DFT results

Ba4Se3S (Cmmm) / r2SCAN+rVV10 / unit cell volume: 563.4 Å³ / number of formula units Z: 2
beta-Ni3Sb (Fm-3m) / DFT (PBE) / unit cell volume (Z = 4): 209.1 Å³ / volume per atom: 13.07 Å³
Bi1 Li4 Se8 Tb3 (#166) / r2SCAN meta-GGA / unit cell volume (hexagonal axes, Z = 3): 1134 Å³
simple cubic antimony / LAK / unit cell volume: 31.72 Å³ / number of atoms in the cell: 1 / volume per atom: 31.72 Å³
BiSb (F-43m) / PBE+D4 / unit cell volume (8 atoms): 347.5 Å³
Bi2 Li3 Sm1 (#164) / r2SCAN meta-GGA / unit cell volume (Z = 1): 143.7 Å³
C4 Hf1 Mo1 Nb2 (#10) / r2SCAN+SOC / unit cell volume: 90.13 Å³ / number of atoms in the cell: 8
Ge1 Se2 Sr1 (#8) / r2SCAN0 / unit cell volume: 227.7 Å³ / number of formula units Z: 2 / volume per atom: 28.47 Å³